Simulation summary

According to r2SCAN+rVV10, rhombohedral ReCl6 (rhenium hexachloride) (R-3) has an interband contribution to ε_2 at 0.5 eV of 8.5, an interband contribution to ε_2 at 0.75 eV of 0.56, an interband contribution to ε_2 at 1 eV of 0.05, an interband contribution to ε_2 at 1.25 eV of 3.2, an interband contribution to ε_2 at 1.5 eV of 5.2 and an interband contribution to ε_2 at 2 eV of 9.4. According to HSE06, cubic Cs2NaInCl6 (cesium sodium indium chloride) (Fm-3m) (in the unit cell of Cs2AgInCl6) has a min. optical phonon freq. at Γ (imag. as negative) of 31.12 cm^-1. At the r2SCAN level, Ba3In2Bi4 (C2/m) shows a near-Fermi-level density of states (DOS, window half-width ≈ 0.4 eV) of 0.229 states/eV per atom. According to r2SCAN, Ba2Sr2Ca3 (R-3m) has a bulk modulus K of 12 GPa. According to r2SCAN+U, orthorhombic BaCrF5 (P212121) has an absolute value of the nuclear quadrupole coupling constant of chromium of 9.02 MHz and a Cr NQR frequency ν_NQR (highest line) of 4.52 MHz. According to r2SCAN+U, monoclinic K3MoF7 (Cm) has a molybdenum site moment of 1.17 μ_B. According to r2SCAN, orthorhombic CaAl2Se2S2 (Cccm) (absolute temperature 300 K) has a median MFP of heat-carrying phonons of 10 nm, a median v_g of heat-carrying phonons of 2.5 km s⁻¹ and a median τ of heat-carrying phonons of 4.0 ps. According to r2SCAN, orthorhombic Pd6Cu5Ga (Cmmm) has a Pd 4d partial density of states at the Fermi level per eV per Pd atom of 0.14, a Cu 3d partial density of states at the Fermi level per eV per Cu atom of 0.14, a Ga 4s partial density of states at the Fermi level per eV per Ga atom of 0.064 and a Ga 4p partial density of states at the Fermi level per eV per Ga atom of 0.28. At the r2SCAN+D3(BJ) level, the (11-20) surface of SrCeN2 (R-3m) (10.8 Å film) shows a surface electron affinity χ of 1.3 eV. At the r2SCAN with spin–orbit coupling level, LaP7 (P21/c) (remark: The undoped crystal's own electrons and holes change the coefficient by 10 μV/K or more up to 10¹⁹ per cm³ at 900 K, and the second set's often at heavier doping and lower temperature too. Those values hang on the gap, and on giving electrons and holes the same relaxation time. r2SCAN usually makes a gap too narrow. HSE06 gives these bands a gap of 1.43 eV) shows a σ/τ in the direction of maximum conductivity at zero doping and T = 600 K of 0.00097 ×10¹⁸ per Ω m s, a σ/τ in the direction of maximum conductivity at zero doping and T = 900 K of 0.044 ×10¹⁸ per Ω m s, an undoped σ/τ along the second-best conducting axis at 600 K of 0.00032 ×10¹⁸ per Ω m s, an undoped σ/τ along the second-best conducting axis at 900 K of 0.014 ×10¹⁸ per Ω m s, an undoped electrical conductivity normalised by relaxation time τ (third principal axis, 600 K) of 0.00021 ×10¹⁸ per Ω m s and an undoped electrical conductivity normalised by relaxation time τ (third principal axis, 900 K) of 0.012 ×10¹⁸ per Ω m s. According to r2SCAN, tetragonal MnCu5Al2 (P4/mmm) has a V_zz at the Mn nucleus of -0.63 ×10²¹ V/m², an EFG asymmetry parameter η at the Mn site of 0.00, an absolute value of the nuclear quadrupole coupling constant of manganese of 4.99 MHz and a Mn NQR frequency ν_NQR (highest line) of 1.50 MHz. According to r2SCAN+rVV10 shifted to the HSE06 gap, monoclinic Cs3Pb2US6 (C2/m) has a n(589 nm, E ⊥ ab) of 2.39, an index of refraction for b-polarized light (589 nm) of 2.65 and an index of refraction along a at a wavelength of 589 nm of 2.66.